Computed values

With r²SCAN, we obtain for HfV$_{4}$Zr (space group #22) a largest sphere-integrated spin magnetic moment of 1.17 Bohr magnetons and an energy difference E$_{non}$-AM − E$_{AM}$ between the most stable non-altermagnetic and altermagnetic orders of -1.7 meV per magnetic atom.
With r²SCAN, we obtain for Nb$_{2}$PtTi (space group #131) a volume per atom of 17 A^3/atom.
Calculations on CdGaY (space group #186) (at 4 GPa) with PET-OMat-S (machine-learned potential) yield a lowest Γ-point phonon frequency excluding acoustic modes (imaginary reported as negative) of 101.1 cm^-1.
Calculations on Cs2IF (space group P4/nmm) with r2SCAN+rVV10 yield a density of states effective mass for electrons of 0.41 m_e, a CB effective density of states at 300 K of 6.5e+18 per cm³, an energy of the next conduction band above the lowest one of 0.18 eV, a m$_{h}$* of 4.3 m_e, a valence-band density-of-states effective mass of 9.6 m_e and an effective density of states at the valence band edge at 300 K of 7.5e+20 per cm³.